Calculated properties

r2SCAN+rVV10 with HSE06 band edges gives the point defect F_{Se} in monoclinic ZrSe3 in P21/m, No. 11 (site 2e at 0.74 0.25 0.45, in the growth that favours it most) (remark: further charges may be stable) a formation energy with Fermi level at valence band top (charge +1) of 0.76 eV and a formation energy with Fermi level at valence band top (charge 0) of 1.76 eV.
r2SCAN+rVV10 with HSE06 band edges gives Sn on In's site in InGa2As3 in Cc (in the growth that favours it most) a formation energy with Fermi level at valence band top (charge +1) of -0.46 eV and a formation energy with Fermi level at valence band top (charge 0) of 0.54 eV.
r2SCAN+rVV10 with HSE06 band edges predicts that the point defect Br_{Se} in triclinic Rb3GePSe7 in P-1, No. 2 (site 2i at 0.47 0.48 0.7, in the growth that favours it most) has a formation energy with Fermi level at valence band top (charge +1) of 0.10 eV, a formation energy with Fermi level at valence band top (charge 0) of 0.92 eV and a formation energy with Fermi level at valence band top (charge -1) of 2.32 eV.
r2SCAN with HSE06 band edges gives the point defect V_{Al} in trigonal Ag2GaAlO4 in P-3m1, No. 164 (in equilibrium with the phases into which the crystal would decompose) a formation energy with Fermi level at valence band top (charge +1) of 6.27 eV, a formation energy with Fermi level at valence band top (charge -2) of 7.07 eV and a formation energy with Fermi level at valence band top (charge -3) of 8.51 eV.
r2SCAN with HSE06 band edges gives the point defect Sb_{i} in trigonal BaSb2O6 in P-31m, No. 162 (in the growth that favours it most) (remark: further charges may be stable) a formation energy with Fermi level at valence band top (charge +5) of -9.15 eV, a formation energy with Fermi level at valence band top (charge +3) of -5.77 eV, a formation energy with Fermi level at valence band top (charge +2) of -2.77 eV, a formation energy with Fermi level at valence band top (charge +1) of 0.44 eV and a formation energy with Fermi level at valence band top (charge 0) of 5.20 eV.
r2SCAN with HSE06 band edges gives the point defect Ca_{i} in monoclinic Ca2Zr3O8 in C2/m, No. 12 (in the growth that favours it most) (remark: further charges may be stable) a formation energy with Fermi level at valence band top (charge +2) of -7.15 eV and a formation energy with Fermi level at valence band top (charge +1) of -2.69 eV.
r2SCAN with HSE06 band edges gives the point defect S_{F} in tetragonal Na5Nd4Si4O16F in I-4, No. 82 (in the growth that favours it most) (remark: further charges may be stable) a formation energy with Fermi level at valence band top (charge +3) of -2.83 eV, a formation energy with Fermi level at valence band top (charge +2) of -1.13 eV, a formation energy with Fermi level at valence band top (charge 0) of 2.55 eV and a formation energy with Fermi level at valence band top (charge -1) of 4.82 eV.
r2SCAN with HSE06 band edges predicts that the point defect Ba_{i} in sanbornite (BaSi2O5) (in the growth that favours it most) (remark: further charges may be stable) has a formation energy with Fermi level at valence band top (charge +2) of -5.21 eV.
r2SCAN with HSE06 band edges gives the point defect P_{Si} in monoclinic BaSrMgSi2O7 in P21, No. 4 (site 2a at 0.44 0.47 0.6, in the growth that favours it most) a formation energy with Fermi level at valence band top (charge +1) of -3.22 eV and a formation energy with Fermi level at valence band top (charge -1) of 7.48 eV.
r2SCAN with HSE06 band edges predicts that the point defect F_{O} in wadeite (K2ZrSi3O9) (site 12i at 0.02 0.76 0.62, in the growth that favours it most) has a formation energy with Fermi level at valence band top (charge +1) of -3.32 eV, a formation energy with Fermi level at valence band top (charge 0) of 2.51 eV, a formation energy with Fermi level at valence band top (charge -1) of 6.95 eV and a formation energy with Fermi level at valence band top (charge -2) of 13.86 eV.
r2SCAN with HSE06 band edges predicts that the point defect Ca_{Ag} in monoclinic CaAgScS3 in P21/m, No. 11 (in the growth that favours it most) has a formation energy with Fermi level at valence band top (charge +1) of 1.42 eV and a formation energy with Fermi level at valence band top (charge 0) of 2.96 eV.
r2SCAN with HSE06 band edges gives the point defect Sr_{i} in orthorhombic SrZrF6 in Cmme, No. 67 (in the growth that favours it most) (remark: further charges may be stable) a formation energy with Fermi level at valence band top (charge +2) of -9.09 eV, a formation energy with Fermi level at valence band top (charge +1) of -2.19 eV and a formation energy with Fermi level at valence band top (charge 0) of 5.62 eV.
r2SCAN with HSE06 band edges gives the point defect As_{Ge} in tetragonal BeGeAs2 in I-42d, No. 122 (in the growth that favours it most) a formation energy with Fermi level at valence band top (charge +1) of 0.19 eV and a formation energy with Fermi level at valence band top (charge 0) of 0.94 eV.
r2SCAN with HSE06 band edges predicts that the point defect B_{Ge} in monoclinic ordered Ge0.4375Si0.5625 in Pm, No. 6 (site 1b at 0.38 0.5 1.0, in the growth that favours it most) has a formation energy with Fermi level at valence band top (charge 0) of 1.10 eV and a formation energy with Fermi level at valence band top (charge -1) of 1.12 eV.
r2SCAN with HSE06 band edges predicts that interstitial O in NaPr(SeO4)2 in P-1 (in equilibrium with the phases into which the crystal would decompose) has a formation energy with Fermi level at valence band top (charge +2) of 0.15 eV, a formation energy with Fermi level at valence band top (charge +1) of 0.59 eV, a formation energy with Fermi level at valence band top (charge 0) of 2.86 eV, a formation energy with Fermi level at valence band top (charge -1) of 5.40 eV and a formation energy with Fermi level at valence band top (charge -2) of 8.82 eV.
r2SCAN+rVV10 with HSE06 band edges predicts that the point defect F_{Bi} in tetragonal Ca5Bi3F in I4/mcm, No. 140 (site 8h at 0.34 0.84 0, in the growth that favours it most) (remark: further charges may be stable) has a formation energy with Fermi level at valence band top (charge +2) of 0.85 eV and a formation energy with Fermi level at valence band top (charge 0) of 1.32 eV.